Simulation summary

When tetragonal IrLaAsO (space group #129) is calculated with r2SCAN, intrinsic part, bands filled at 300 K, the σ_SH (r2SCAN) is 84 ħ/e S/cm and the unconventional spin Hall conductivity (r²SCAN, spin polarisation along the spin flow) is 100 ħ/e S/cm.
We ran r2SCAN, intrinsic part, bands filled at 300 K on tetragonal IrLaGeO (space group #129) and found that its σ_SH (r2SCAN) is 62 ħ/e S/cm and its unconventional spin Hall conductivity (r²SCAN, spin polarisation along the spin flow) is 78 ħ/e S/cm.